Simulation summary

crystal & symmetry & case & theory & remark & result \\
\hline
rutile molybdenum dioxide & - & (110) facet, 13.9 Å thick & r2SCAN & - & surface formation energy 1.5 J/m^2 \\
Ba2(NO3)(OH)3 & P-62m & - & r2SCAN & signs depend on the cell's orientation & piezo coefficient d11 -6.0 pC/N \\